Calculated properties

| Crystal | Theory | E_surf [J m⁻²] | Chemical potential for surface clearing [eV] | Averaged surface stress [N/m] | Distance to the nearest phase boundary [eV] | Energy change upon segregation ΔE_seg [eV] |
|---|---|---|---|---|---|---|
| Sn-doped Si(001) with +3% applied strain in As ambient (Δμ_As = −0.2 eV) | r2SCAN | 0.723 | -0.908 | 2.01 | 0.65 | -0.488 |